Simulation summary

Within r2SCAN with HSE06 band edges, the Zn vacancy (V_Zn) in ZnBeSi2N4 (space group I-4, #82) is found to have an unpaired-electron count n_unp at a net charge of +1 of 1, an unpaired-electron count n_unp at a net charge of 0 of 2, an unpaired-electron count n_unp at a net charge of -1 of 1 and an unpaired-electron count n_unp at a net charge of -2 of 0.00. Within r2SCAN+rVV10 with HSE06 band edges, N substituting for Se (N_Se) in AgAlSiSe4 (space group I-4, #82) (remark: further charges may be stable) is found to have an unpaired-electron count n_unp at a net charge of 0 of 1 and an unpaired-electron count n_unp at a net charge of -1 of 0.00. A N self-interstitial (N_i) in Hf3O3N2 (space group Cmcm, #63) was studied in r2SCAN with HSE06 band edges (remark: further charges may be stable), where its unpaired-electron count n_unp at a net charge of +3 equals 0.00, its unpaired-electron count n_unp at a net charge of +1 equals 2, its unpaired-electron count n_unp at a net charge of 0 equals 1, its unpaired-electron count n_unp at a net charge of -1 equals 0.00 and its unpaired-electron count n_unp at a net charge of -3 equals 0.00. Mn on Mg's site in MgMoO4·H2O (space group P-1) was studied in r2SCAN with HSE06 band edges, where its unpaired-electron count n_unp at a net charge of +2 equals 3, its unpaired-electron count n_unp at a net charge of +1 equals 4 and its unpaired-electron count n_unp at a net charge of 0 equals 5. Within r2SCAN+rVV10 with HSE06 band edges, Ta on Ti's site in Ba3TiS5 (space group I4/mcm) (remark: further charges may be stable) is found to have an unpaired-electron count n_unp at a net charge of +1 of 0.00 and an unpaired-electron count n_unp at a net charge of 0 of 1. Within r2SCAN with HSE06 band edges, Zr substituting for Y (Zr_Y) in orthorhombic perovskite lanthanum yttriate (remark: further charges may be stable) is found to have an unpaired-electron count n_unp at a net charge of +1 of 0.00, an unpaired-electron count n_unp at a net charge of 0 of 1 and an unpaired-electron count n_unp at a net charge of -2 of 1. Within r2SCAN with HSE06 band edges, Li substituting for Zn (Li_Zn) in ZnBe3Se4 (space group P-43m, #215) (remark: further charges may be stable) is found to have an unpaired-electron count n_unp at a net charge of 0 of 1 and an unpaired-electron count n_unp at a net charge of -1 of 0.00. Cu substituting for Be (Cu_Be) in wurtzite beryllium selenide (space group P63mc, #186) was studied in r2SCAN with HSE06 band edges (remark: further charges may be stable), where its unpaired-electron count n_unp at a net charge of 0 equals 1 and its unpaired-electron count n_unp at a net charge of -1 equals 0.00. Within r2SCAN with HSE06 band edges, Sr substituting for Rb (Sr_Rb) in RbMoO3(IO3) (rubidium molybdenyl iodate) (space group Pna21, #33) (remark: further charges may be stable) is found to have an unpaired-electron count n_unp at a net charge of +1 of 0.00 and an unpaired-electron count n_unp at a net charge of 0 of 1. Al substituting for Ge (Al_Ge) in Mg2SnGeN4 (space group Pmn21, #31) was studied in r2SCAN with HSE06 band edges (remark: further charges may be stable), where its unpaired-electron count n_unp at a net charge of 0 equals 1 and its unpaired-electron count n_unp at a net charge of -1 equals 0.00. Within r2SCAN+rVV10 with HSE06 band edges, a Bi self-interstitial (Bi_i) in YBiSe3 (space group P21/m, #11) is found to have an unpaired-electron count n_unp at a net charge of +3 of 0.00, an unpaired-electron count n_unp at a net charge of +2 of 1 and an unpaired-electron count n_unp at a net charge of +1 of 0.00. Te substituting for I (Te_I) in Sr4BiI5 (space group C2/m, #12) (4i site at (0.33, 0, 0.15)) was studied in r2SCAN+rVV10 with HSE06 band edges (remark: further charges may be stable), where its unpaired-electron count n_unp at a net charge of 0 equals 1 and its unpaired-electron count n_unp at a net charge of -1 equals 0.00.